Computed values

| Formula | Space group | Theory | Result |
|---|---|---|---|
| TiB | Cmcm | r²SCAN | conventional cell volume 84.64 Å³; number of atoms in the cell 8 |
| SiGe4 | #166 | PET-OMat-S (machine-learned potential) | conventional cell volume (hexagonal axes, 30 atoms) 693.5 Å³ |
| zinc-blende CdSe | #216 | r²SCAN | conventional cell volume 231.8 Å³; number of atoms in the cell 8 |
| Rb4PtPdC4 | #164 | MACE-MPA-0 (machine-learned potential) | conventional cell volume 258.5 Å³; number of atoms in the cell 10 |
| Ga2PAs | #115 | PET-MAD-S 1.6+D3(BJ) (machine-learned potential) | conventional cell volume 169.1 Å³; number of formula units Z 2; volume per atom 21.14 Å³ |
| Sc4HfTiCo6 | #139 | SevenNet-0 (machine-learned potential) | conventional cell volume 360.6 Å³; number of formula units Z 2; volume per atom 15.03 Å³ |
| BiMoO4 | #15 | r2SCAN+rVV10 | conventional cell volume 318.0 Å³; number of atoms in the cell 24; volume per atom 13.25 Å³ |
| Ca2ZrHfO6 | #123 | MACE-MPA-0 (machine-learned potential) | conventional cell volume (10 atoms) 141.1 Å³; volume per atom 14.11 Å³ |
| InGa2AlP4 | #6 | PET-OMAD-S (machine-learned potential) | conventional cell volume 171.3 Å³; number of atoms in the cell 8; volume per atom 21.41 Å³ |
| InAlSe2 | #62 | GGA-PBEsol | conventional cell volume 420.0 Å³; number of formula units Z 4 |
| CoNi2MgC | #123 | OFR2 | conventional cell volume 53.25 Å³; number of formula units Z 1 |
| NaScSSe | #160 | PBE0 | conventional cell volume (hexagonal axes, 12 atoms) 257.9 Å³ |